First-principles data

Formula, Space group, Case, Theory, Remark, Result
Cs5Nb2S4Cl9, "Immm, No. 71", "O substituting for Cl (O_Cl), Wyckoff position 8l (0, 0.25, 0.13)", r²SCAN+rVV10 with HSE06 band edges, -, zero phonon line (electron capture at charge 0) 1.57 eV; relaxation energy (electron capture at charge 0) 0.61 eV; mean phonon energy (electron capture at charge 0) 30 meV; lower bound on the Huang Rhys factor (electron capture at charge 0) 20.0; classical barrier to nonradiative capture (electron capture at charge 0) 0.38 eV; emission peak if radiative (electron capture at charge 0) 0.96 eV
C8H8O2, "P2_1/c, No. 14", "Cl substituting for O (Cl_O), at (0.11, 0.05, 0.87) on a 4e lattice site", r²SCAN+rVV10 with HSE06 band edges, further charges may be stable, zero phonon line (hole capture at charge 0) 2.06 eV; relaxation energy (hole capture at charge 0) 0.32 eV; mean phonon energy (hole capture at charge 0) 124 meV; emission peak if radiative (hole capture at charge 0) 1.74 eV; emission width at 300 K (hole capture at charge 0) 0.47 eV
MgBeSn2P4, "I-4, No. 82", "Sb substituting for Sn (Sb_Sn), site multiplicity 2, Wyckoff letter b, coordinates 0, 0, 0.5", r²SCAN with HSE06 band edges, -, zero phonon line (hole capture at charge 0) 1.51 eV; relaxation energy (hole capture at charge 0) 0.22 eV; mean phonon energy (hole capture at charge 0) 35 meV; lower bound on the Huang Rhys factor (hole capture at charge 0) 6.1; classical barrier to nonradiative capture (hole capture at charge 0) 1.91 eV; emission peak if radiative (hole capture at charge 0) 1.29 eV
rhombohedral samarium oxyfluoride, -, S substituting for F (S_F), r²SCAN with HSE06 band edges, further charges may be stable, zero phonon line (electron capture at charge 0) 4.24 eV; relaxation energy (electron capture at charge 0) 1.20 eV; mean phonon energy (electron capture at charge 0) 48 meV; lower bound on the Huang Rhys factor (electron capture at charge 0) 24.9; classical barrier to nonradiative capture (electron capture at charge 0) 1.92 eV; emission peak if radiative (electron capture at charge 0) 3.04 eV
Nb2P4O15, "P2_1, No. 4", "C substituting for O (C_O), on the 2a site, fractional coordinates 0.48, 0.77, 0.72", r²SCAN with HSE06 band edges, further charges may be stable, zero phonon line (electron capture at charge +2) 2.99 eV; relaxation energy (electron capture at charge +2) 1.18 eV; mean phonon energy (electron capture at charge +2) 90 meV; lower bound on the Huang Rhys factor (electron capture at charge +2) 13.1; emission peak if radiative (electron capture at charge +2) 1.81 eV
brownmillerite-type dicalcium aluminate, -, O self-interstitial (O_i), r²SCAN with HSE06 band edges, further charges may be stable, zero phonon line (electron capture at charge -1) 3.79 eV; relaxation energy (electron capture at charge -1) 1.15 eV; mean phonon energy (electron capture at charge -1) 67 meV; lower bound on the Huang Rhys factor (electron capture at charge -1) 17.2; classical barrier to nonradiative capture (electron capture at charge -1) 1.52 eV; emission peak if radiative (electron capture at charge -1) 2.64 eV
Mg2ZnSeS2, "Cmc2_1, No. 36", F substituting for Se (F_Se), r²SCAN with HSE06 band edges, -, zero phonon line (hole capture at charge 0) 2.71 eV; relaxation energy (hole capture at charge 0) 1.23 eV; mean phonon energy (hole capture at charge 0) 26 meV; lower bound on the Huang Rhys factor (hole capture at charge 0) 48.3; classical barrier to nonradiative capture (hole capture at charge 0) 0.44 eV; emission peak if radiative (hole capture at charge 0) 1.48 eV
chalcopyrite silver aluminum telluride, -, Al on the Te site (Al_Te), r²SCAN+rVV10 with HSE06 band edges, -, zero phonon line (electron capture at charge 0) 1.12 eV; relaxation energy (electron capture at charge 0) 0.13 eV; mean phonon energy (electron capture at charge 0) 31 meV; classical barrier to nonradiative capture (electron capture at charge 0) 1.92 eV; emission peak if radiative (electron capture at charge 0) 0.99 eV; emission width at 300 K (electron capture at charge 0) 0.20 eV
ZnBeTe2, Pmn21, "Zn on Te's site, site 2a at 0 0.86 0.23", r²SCAN+rVV10 with HSE06 band edges, -, zero phonon line (hole capture at charge -1) 1.34 eV; relaxation energy (hole capture at charge -1) 0.29 eV; mean phonon energy (hole capture at charge -1) 28 meV; classical barrier to nonradiative capture (hole capture at charge -1) 0.93 eV; emission peak if radiative (hole capture at charge -1) 1.05 eV; emission width at 300 K (hole capture at charge -1) 0.30 eV
Ag2MgSiTe4, "I-42m, No. 121", vacancy on the Te sublattice (V_Te), r²SCAN+rVV10 with HSE06 band edges, further charges may be stable, zero phonon line (electron capture at charge +1) 1.00 eV; relaxation energy (electron capture at charge +1) 0.51 eV; mean phonon energy (electron capture at charge +1) 24 meV; lower bound on the Huang Rhys factor (electron capture at charge +1) 20.8; classical barrier to nonradiative capture (electron capture at charge +1) 0.12 eV; emission peak if radiative (electron capture at charge +1) 0.49 eV
Na3AsS3, P213, F on S's site, r²SCAN with HSE06 band edges, -, zero phonon line (electron capture at charge +1) 2.04 eV; classical barrier to nonradiative capture (electron capture at charge +1) 0.02 eV
δ′-strontium metasilicate, -, "Li substituting for Sr (Li_Sr), at (0.22, 0.1, 0.13) on a 4e lattice site", r²SCAN with HSE06 band edges, further charges may be stable, zero phonon line (electron capture at charge 0) 4.91 eV; relaxation energy (electron capture at charge 0) 1.64 eV; mean phonon energy (electron capture at charge 0) 66 meV; lower bound on the Huang Rhys factor (electron capture at charge 0) 24.8; classical barrier to nonradiative capture (electron capture at charge 0) 1.64 eV; emission peak if radiative (electron capture at charge 0) 3.28 eV
CaGe2O5, Pbam, "N on O's site, site 4h at 0.16 0.07 0.5", r²SCAN with HSE06 band edges, further charges may be stable, zero phonon line (hole capture at charge -1) 2.62 eV; relaxation energy (hole capture at charge -1) 1.27 eV; mean phonon energy (hole capture at charge -1) 54 meV; lower bound on the Huang Rhys factor (hole capture at charge -1) 23.4; classical barrier to nonradiative capture (hole capture at charge -1) 0.36 eV; emission peak if radiative (hole capture at charge -1) 1.35 eV
FePS, "P2_1/c, No. 14", N substituting for S (N_S), r²SCAN with HSE06 band edges, -, zero phonon line (hole capture at charge -1) 0.81 eV; relaxation energy (hole capture at charge -1) 0.20 eV; mean phonon energy (hole capture at charge -1) 42 meV; lower bound on the Huang Rhys factor (hole capture at charge -1) 4.7; classical barrier to nonradiative capture (hole capture at charge -1) 0.48 eV; emission peak if radiative (hole capture at charge -1) 0.62 eV
SbP5O14, Pnma, Mg on Sb's site, r²SCAN with HSE06 band edges, further charges may be stable, zero phonon line (electron capture at charge 0) 4.56 eV; relaxation energy (electron capture at charge 0) 1.62 eV; mean phonon energy (electron capture at charge 0) 86 meV; classical barrier to nonradiative capture (electron capture at charge 0) 1.34 eV; emission peak if radiative (electron capture at charge 0) 2.94 eV; emission width at 300 K (electron capture at charge 0) 0.91 eV
Ag2HgGeTe2S2, "C2, No. 5", vacancy on the Ge sublattice (V_Ge), r²SCAN+rVV10 with HSE06 band edges, -, zero phonon line (hole capture at charge +1) 0.70 eV; relaxation energy (hole capture at charge +1) 0.51 eV; mean phonon energy (hole capture at charge +1) 11 meV; lower bound on the Huang Rhys factor (hole capture at charge +1) 44.3; classical barrier to nonradiative capture (hole capture at charge +1) 0.02 eV
Ag2CdSnSe3S, Cm, "Se vacancy, site 2a at 0.63 0 0.23", r²SCAN+rVV10 with HSE06 band edges, further charges may be stable, zero phonon line (hole capture at charge +1) 0.46 eV; relaxation energy (hole capture at charge +1) 0.22 eV; mean phonon energy (hole capture at charge +1) 14 meV; lower bound on the Huang Rhys factor (hole capture at charge +1) 15.6; classical barrier to nonradiative capture (hole capture at charge +1) 0.06 eV
CaAs2O6, "P-31m, No. 162", Ca self-interstitial (Ca_i), r²SCAN with HSE06 band edges, further charges may be stable, zero phonon line (hole capture at charge 0) 3.57 eV; relaxation energy (hole capture at charge 0) 1.22 eV; mean phonon energy (hole capture at charge 0) 58 meV; lower bound on the Huang Rhys factor (hole capture at charge 0) 21.0; classical barrier to nonradiative capture (hole capture at charge 0) 1.14 eV; emission peak if radiative (hole capture at charge 0) 2.36 eV
K3PaSn2S6, "C2/m, No. 12", "Sn on the K site (Sn_K), 4g (0, 0.32, 0)", r²SCAN+rVV10 with HSE06 band edges, further charges may be stable, zero phonon line (hole capture at charge 0) 1.50 eV; relaxation energy (hole capture at charge 0) 0.43 eV; mean phonon energy (hole capture at charge 0) 34 meV; lower bound on the Huang Rhys factor (hole capture at charge 0) 12.5; classical barrier to nonradiative capture (hole capture at charge 0) 0.67 eV; emission peak if radiative (hole capture at charge 0) 1.07 eV
CsCdBr3, P63/mmc, O on Br's site, r²SCAN+rVV10 with HSE06 band edges, -, zero phonon line (electron capture at charge 0) 2.20 eV; mean phonon energy (electron capture at charge 0) 20 meV; classical barrier to nonradiative capture (electron capture at charge 0) 0.11 eV
LiNbO3-type zinc metagermanate, "R3c, No. 161", O self-interstitial (O_i), r²SCAN with HSE06 band edges, -, zero phonon line (electron capture at charge +1) 2.62 eV; relaxation energy (electron capture at charge +1) 1.57 eV; mean phonon energy (electron capture at charge +1) 55 meV; lower bound on the Huang Rhys factor (electron capture at charge +1) 28.3; classical barrier to nonradiative capture (electron capture at charge +1) 0.18 eV; emission peak if radiative (electron capture at charge +1) 1.05 eV
CaB2C2, "I4/mcm, No. 140", vacancy on the B sublattice (V_B), r²SCAN with HSE06 band edges, further charges may be stable, zero phonon line (hole capture at charge +2) 0.65 eV; relaxation energy (hole capture at charge +2) 0.25 eV; mean phonon energy (hole capture at charge +2) 85 meV; lower bound on the Huang Rhys factor (hole capture at charge +2) 3.0; classical barrier to nonradiative capture (hole capture at charge +2) 0.16 eV; emission peak if radiative (hole capture at charge +2) 0.40 eV
CaGe(BO3)2, "R-3, No. 148", Al substituting for Ge (Al_Ge), r²SCAN with HSE06 band edges, further charges may be stable, zero phonon line (electron capture at charge 0) 4.99 eV; relaxation energy (electron capture at charge 0) 1.33 eV; mean phonon energy (electron capture at charge 0) 96 meV; lower bound on the Huang Rhys factor (electron capture at charge 0) 13.9; classical barrier to nonradiative capture (electron capture at charge 0) 2.50 eV; emission peak if radiative (electron capture at charge 0) 3.65 eV
Ag2Al2Te3S, "C2, No. 5", Sr substituting for Ag (Sr_Ag), r²SCAN+rVV10 with HSE06 band edges, -, zero phonon line (hole capture at charge -1) 1.75 eV; relaxation energy (hole capture at charge -1) 0.68 eV; mean phonon energy (hole capture at charge -1) 28 meV; classical barrier to nonradiative capture (hole capture at charge -1) 0.42 eV; emission peak if radiative (hole capture at charge -1) 1.07 eV; emission width at 300 K (hole capture at charge -1) 0.46 eV
rhombohedral lithium niobate, "R3c, No. 161", H interstitial (H_i), DFT-HSE06, -, zero phonon line (hole capture at charge 0) 4.34 eV; relaxation energy (hole capture at charge 0) 0.82 eV; mean phonon energy (hole capture at charge 0) 93 meV; lower bound on the Huang Rhys factor (hole capture at charge 0) 8.7; classical barrier to nonradiative capture (hole capture at charge 0) 3.80 eV; emission peak if radiative (hole capture at charge 0) 3.52 eV
alpha-boron, -, H interstitial (H_i), r²SCAN with HSE06 band edges, -, zero phonon line (hole capture at charge -1) 1.09 eV; relaxation energy (hole capture at charge -1) 0.43 eV; mean phonon energy (hole capture at charge -1) 118 meV; lower bound on the Huang Rhys factor (hole capture at charge -1) 3.6; classical barrier to nonradiative capture (hole capture at charge -1) 0.25 eV; emission peak if radiative (hole capture at charge -1) 0.66 eV
Na3SmBr6, "R-3, No. 148", H interstitial (H_i), r²SCAN+rVV10 with HSE06 band edges, -, zero phonon line (hole capture at charge -1) 2.90 eV; relaxation energy (hole capture at charge -1) 1.38 eV; mean phonon energy (hole capture at charge -1) 45 meV; classical barrier to nonradiative capture (hole capture at charge -1) 0.42 eV; emission peak if radiative (hole capture at charge -1) 1.52 eV; emission width at 300 K (hole capture at charge -1) 0.70 eV
RbYS2, "R-3m, No. 166", Cr substituting for Y (Cr_Y), r²SCAN+rVV10 with HSE06 band edges, further charges may be stable, zero phonon line (hole capture at charge -1) 2.60 eV; relaxation energy (hole capture at charge -1) 0.70 eV; mean phonon energy (hole capture at charge -1) 26 meV; lower bound on the Huang Rhys factor (hole capture at charge -1) 27.4; classical barrier to nonradiative capture (hole capture at charge -1) 1.28 eV; emission peak if radiative (hole capture at charge -1) 1.90 eV
As2O5, P212121, "C on O's site, site 4a at 0.21 0.22 0.25", r²SCAN with HSE06 band edges, further charges may be stable, zero phonon line (hole capture at charge -2) 2.96 eV; relaxation energy (hole capture at charge -2) 0.82 eV; mean phonon energy (hole capture at charge -2) 62 meV; lower bound on the Huang Rhys factor (hole capture at charge -2) 13.3; classical barrier to nonradiative capture (hole capture at charge -2) 1.39 eV; emission peak if radiative (hole capture at charge -2) 2.13 eV
defect chalcopyrite ZnGa2Te4, I-4, Te on Zn's site, r²SCAN+rVV10 with HSE06 band edges, -, zero phonon line (hole capture at charge -1) 1.20 eV; relaxation energy (hole capture at charge -1) 0.52 eV; mean phonon energy (hole capture at charge -1) 11 meV; classical barrier to nonradiative capture (hole capture at charge -1) 0.22 eV; emission peak if radiative (hole capture at charge -1) 0.68 eV; emission width at 300 K (hole capture at charge -1) 0.39 eV
indium vanadate-V, -, vanadium self-interstitial, r²SCAN with HSE06 band edges, further charges may be stable, zero phonon line (hole capture at charge +4) 1.76 eV; relaxation energy (hole capture at charge +4) 0.87 eV; mean phonon energy (hole capture at charge +4) 60 meV; emission width at 300 K (hole capture at charge +4) 0.59 eV
Li8N2Te, "I4_1md, No. 109", N self-interstitial (N_i), r²SCAN with HSE06 band edges, -, zero phonon line (electron capture at charge +1) 1.88 eV; relaxation energy (electron capture at charge +1) 0.91 eV; mean phonon energy (electron capture at charge +1) 105 meV; classical barrier to nonradiative capture (electron capture at charge +1) 0.26 eV; emission peak if radiative (electron capture at charge +1) 0.97 eV; emission width at 300 K (electron capture at charge +1) 0.74 eV